Simulation summary

La$_2$Mo$_2$O$_9$ (LAMOX) [P1] by r²SCAN+SOC → hole-band spin splitting 7 meV, SOC-induced conduction-band spin splitting 8 meV
flinkite (Mn$_3$(AsO$_4$)(OH)$_4$) by r²SCAN+U → electron effective mass m* 26.00 mₑ
MgCdSn$_2$As$_4$ [I-4] by r2SCAN meta-GGA → hole polaron coupling constant α 0.19, electron Fröhlich coupling constant 0.077
Mg2NiRh5B2 [P4/mbm] by r2SCAN meta-GGA → ω$_p$ 4.18 eV, rms band velocity at the Fermi level 4.75 ×10⁵ m/s, electrical resistivity times electron MFP 14.8 ×10⁻¹⁶ Ω m², ħω_p,min 2.66 eV, largest principal plasma frequency 6.18 eV, ρλ along the most favorable axis 7.19 ×10⁻¹⁶ Ω m²
Mn$_3$Fe$_9$Co [P1] by r2SCAN meta-GGA → ω$_p$ 3.97 eV, rms band velocity at the Fermi level 3.35 ×10⁵ m/s, electrical resistivity times electron MFP 13.5 ×10⁻¹⁶ Ω m², ħω_p,min 2.93 eV, largest principal plasma frequency 5.38 eV, ρλ along the most favorable axis 7.81 ×10⁻¹⁶ Ω m²
LiSr₂CeSe₄ [P2/m] by r²SCAN+rVV10 shifted to the HSE06 gap → refractive index n at 47° from [100] (λ = 589 nm) 2.23, real part of the refractive index for E ∥ b at 589 nm 2.26, 589 nm refractive index for polarization 28° off the c-axis 2.31
cryolite-type Na$_3$ScCl$_6$ by r2SCAN meta-GGA → electron effective mass m* 17.00 mₑ
BaYS$_2$ [R3m] by r²SCAN+rVV10 → NN Y–S separation 2.76 Å, NN Ba–S separation 3.10 Å
LaCu$_2$In$_2$ [I4/mmm] by r2SCAN meta-GGA → elastic stiffness C11 126 GPa, elastic stiffness C12 43.7 GPa, elastic stiffness C13 67.6 GPa, elastic stiffness C33 113 GPa, elastic stiffness C44 45.0 GPa, elastic stiffness C66 32.9 GPa
CdZn$_4$S$_4$Se (100) surface [I-4m2], 3.9 Å thin film by r²SCAN+D4 → surface energy 0.50 J/m²
arsenopyrite-type rhodium diphosphide, Ge incorporated on the P sublattice, 4e position (0.34, 0.62, 0.13), grown under conditions most conducive to this defect by r²SCAN with HSE06 band edges → formation energy ΔE$_f$ with the Fermi level at the center of the bandgap 0.44 eV
CaLaPd$_5$As$_2$ [P4/mmm] by r2SCAN meta-GGA → compression modulus 106 GPa
Sr$_2$LaGaSe$_5$ [Cmc2$_1$] by r²SCAN+rVV10 → electron effective mass along a 0.15 mₑ, electron effective mass along c 0.30 mₑ, electron m* (∥ b) 0.76 mₑ
pyrite-type GeN$_2$, self-trapped hole polaron by r2SCAN meta-GGA (remark: no self-trapped carrier was found) → polaron self-trapping energy 0.00 eV
Pb$_2$MnSnCl$_8$ [P2/m] by r²SCAN+U+rVV10 shifted to the HSE06 gap → RI (long-wavelength limit) 2.04, electronic contribution to the dielectric constant 4.16, refractive index at a wavelength of 589 nm 2.12, birefringence in the long-wavelength limit 0.050, optical anisotropy Δn (589 nm) 0.049, Abbe no. 17
Sc$_2$MgO$_4$ [R3m] by TM → formation energy from the elements -3.27 eV atom⁻¹